Simulation summary

r²SCAN shifted to the HSE06 gap predicts that BiCuF6 (#225) has a direct absorption at 589 nm of 17 per μm and an efficiency of an ideal solar cell 0.5 μm thick by direct absorption of 28.4 %. r²SCAN shifted to the HSE06 gap gives K4MgPu3O12 (#229) a direct absorption at 589 nm of 0.00 per μm and an efficiency of an ideal solar cell 0.5 μm thick by direct absorption of 13.1 %. r²SCAN+rVV10 shifted to the HSE06 gap predicts that Rb2GeBr6 (#225) has a direct absorption at 589 nm of 0.00 per μm and an efficiency of an ideal solar cell 0.5 μm thick by direct absorption of 12.7 %. r²SCAN+U shifted to the HSE06 gap gives Fe4O4(AsO4)3 (P-43m) a direct absorption at 589 nm of 1.3 per μm and an efficiency of an ideal solar cell 0.5 μm thick by direct absorption of 21.1 %.